DFT results

r2SCAN gives PaRb3O4 (space group Cmmm, orthorhombic) a ΔE(VB1–VB2) of 0.58 eV.

r2SCAN predicts that CdNa4H6 (space group Cc, monoclinic) has a ΔE(VB1–VB2) of 0.00 eV.

r2SCAN+rVV10 gives C17H14O5S (space group P-1, triclinic) a ΔE(VB1–VB2) of 0.06 eV.

r2SCAN+rVV10 predicts that PaYSr2P4 (space group P2/m, monoclinic) has a ΔE(VB1–VB2) of 0.06 eV.

r2SCAN+rVV10 gives C12H18N8O2 (space group P-1, triclinic) a ΔE(VB1–VB2) of 0.10 eV.

r2SCAN gives MoVNaO6 (space group Cm, monoclinic) a ΔE(VB1–VB2) of 0.09 eV.

r2SCAN+rVV10 predicts that C34H26 (space group P-1, triclinic) has a ΔE(VB1–VB2) of 0.50 eV.

r2SCAN+rVV10 predicts that Li(N2H4)(BH4) (space group Cc) has a ΔE(VB1–VB2) of 0.00 eV.

r2SCAN predicts that ilmenite NaSbO3 (space group R-3) has a ΔE(VB1–VB2) of 0.00 eV.

r2SCAN+rVV10 gives BaSrS2 (space group P4/nmm) a ΔE(VB1–VB2) of 0.00 eV.

r2SCAN predicts that CaRb2Si4O10 (space group P-1, triclinic) has a ΔE(VB1–VB2) of 0.01 eV.

r2SCAN predicts that TaSbO4 (space group Pna21) has a ΔE(VB1–VB2) of 0.00 eV.